DFT results

Mn₃WO₆ in R3̄, no. 148
functional: LDA+U, by the generalised Bloch theorem
remark: with a gain too small to trust
spin-spiral period from the generalized Bloch theorem: 21 Å

Ba₃V₂O₇ in I4/mmm, no. 139
functional: r²SCAN+U
E_f(V_O) at the surface: 4.17 eV

InGaZnO4 in P2/m, In vacancy, an ordered alloy
functional: HSE06 hybrid DFT
remark: shallow levels aren't counted
most negative stable charge state: -3 e

Zr4C2PS in P-6m2
functional: r2SCAN meta-GGA
zz component of the C electric-field-gradient tensor in its principal axis system: 0.35 ×10²¹ V/m²
EFG asymmetry parameter η at the C site: 0.00
zz component of the P electric-field-gradient tensor in its principal axis system: -0.58 ×10²¹ V/m²
EFG asymmetry parameter η at the P site: 0.00
zz component of the S electric-field-gradient tensor in its principal axis system: 2.23 ×10²¹ V/m²
EFG asymmetry parameter η at the S site: 0.00

Sr₂FeOsO₆ in Fm3̄m, no. 225
functional: r²SCAN+U and HSE06
remark: has imaginary modes
electronic part of the relative permittivity (εel): 5.88
real part of the refractive index: 2.43
optical birefringence: 0.000
sub-bandgap reflectance: 0.173
electronic polarizability: 18.1 Å³ per formula unit
maximum polar-mode LO frequency ωLO: 780 cm⁻¹

MgZr4N5 in I4/m, wavelength: 633, thickness: 10
functional: r2SCAN meta-GGA
a* value: -8
b* value: 50
chroma C*: 50
solar-weighted absorptance of a planar surface: 34 %
daylight transmittance at a film thickness of 10 nm: 68 %
bandwidth of hyperbolic dispersion: 0.00 eV

Al₂SiO₅ in Imm2, no. 44
functional: r2SCAN meta-GGA
B0: 58 GPa
expt.: Al2SiO5 (sillimanite, Pnma): bulk modulus = 164 GPa (298 K)

Y₂ZrPt₂ in P4/mbm, no. 127
functional: r2SCAN meta-GGA
zz component of the Y electric-field-gradient tensor in its principal axis system: -6.75 ×10²¹ V/m²
EFG asymmetry parameter η at the Y site: 0.48
zz component of the Zr electric-field-gradient tensor in its principal axis system: 9.73 ×10²¹ V/m²
EFG asymmetry parameter η at the Zr site: 0.00
modulus of the zirconium nuclear quadrupole coupling e²Qq/h: 41.4 MHz
highest ν_NQR(Zr): 12.4 MHz